[r²SCAN] beta-W-type Nb3In, (221) facet: surface energy = 2.1 J/m²
[vdW-DF-C09] Fe3Si (triiron silicide) in P6_3/mmc, (0001) facet, 8.1 Å film (remark: doubtful: it includes the strain energy of another functional's geometry): surface energy = 2.5 J/m²
[HSE03] Nb6Mo5Ge in Immm, (001) surface, 6.8 Å film (remark: doubtful: it includes the strain energy of another functional's geometry): surface energy = 3.1 J/m²
[r²SCAN+rVV10] C5H10N7NaO2 in P-1, (010) surface, ending in H (out of CH) over CN, H, half a plane of N, C, CH, H, N, H, C, C (out of CH) and H: surface energy = 0.3 J/m²
[r²SCAN] Hf6NiAl2 in P-62m, (21-30) facet, no spin: surface energy = 2.1 J/m²
[r²SCAN] tetragonal YNbO4 in I41/a, (112) surface, ending in O over 2 O: surface energy = 1.2 J/m²
[r²SCAN] Ti2TaSi2 in P4/mbm, (201) facet: surface energy = 2.4 J/m²
[r²SCAN] Rb3Tl3Bi2 in Cmcm, (111) facet (remark: perhaps lowered by a distortion): surface energy = 0.2 J/m²
[r²SCAN+rVV10] Ba2Sr3Sb4 in P21/c, (100) surface, ending in Sb over Ba: surface energy = 0.7 J/m²
[r²SCAN+U] orthorhombic yttrium orthoferrite in Pnma, (100) facet, outermost layer 2 O, subsurface Y: surface energy = 1.4 J/m²
[r²SCAN+rVV10] Cs3OBr in P6_3/mmc, (10-11) facet: surface energy = 0.3 J/m²
[r²SCAN] AgBi3O6 in P2/m, (111) facet (remark: perhaps lowered by a distortion): surface energy = 0.4 J/m²
[LDA] InAl2NAs2 in Cm, (010) facet, 5.6 Å film (remark: doubtful: it includes the strain energy of another functional's geometry): surface energy = 0.9 J/m²
[GGA-PBEsol] BiAlO3 in Pnma, (100) surface, 5.4 Å film: surface energy = 0.8 J/m²
[r²SCAN+U] CrWO4 in Cmmm, (111) surface, ending in 2 O over CrW: surface energy = 1.6 J/m²
[r²SCAN+U] Y5V2O12 in P-1, (1-11) facet: surface energy = 1.0 J/m²
[r²SCAN] Sr4Ti5Si4O22 in C2/m, (20-3) facet (remark: may be polar): surface energy = 1.2 J/m²
[r²SCAN] Li3La3As4 in I-43d, (310) facet: surface energy = 0.6 J/m²
[r²SCAN] Ba3Ge2B6O16 in P-1, (011) facet, outermost layer a half layer of Ba, subsurface B: surface energy = 0.7 J/m²
[r²SCAN] LiThCu4 in P63mc, (10-11) surface: surface energy = 1.4 J/m²
[r²SCAN] Ag2HgSnTe2S2 in C2, (110) facet (remark: perhaps lowered by a distortion): surface energy = 0.2 J/m²
[r²SCAN+rVV10] Na2PdO2 in Cmc2_1, (021) facet: surface energy = 0.9 J/m²
[r²SCAN] Li2MnO2 in I-42d, (112) facet: surface energy = 0.4 J/m²
[r²SCAN] TiRu4Ga5 in P-3m1, (10-10) facet: surface energy = 1.5 J/m²
[r²SCAN] Ba7Sr6Hg(O2)14 in P1, (010) facet (remark: may be polar): surface energy = 0.6 J/m²
[r²SCAN] Ti2NbC in C2/m, (11-3) surface: surface energy = 2.1 J/m²
[r²SCAN] Ti3P in P4_2/n, (110) facet: surface energy = 2.0 J/m²
[r²SCAN+rVV10] CuHg2Te3 in Imm2, (112) facet: surface energy = 0.4 J/m²
[r²SCAN] Zr3NiC in Cmcm, (001) surface, no spin: surface energy = 2.1 J/m²
[r²SCAN] YPd2Ge in Pnma, (100) facet: surface energy = 1.4 J/m²
[r²SCAN+rVV10] Cd4TeS7 in R3, (2-1-13) facet: surface energy = 0.6 J/m²
[r²SCAN] Sc4Ir3Zn in R-3m, (0001) facet, outermost layer a half layer of Zn, subsurface Sc: surface energy = 1.5 J/m²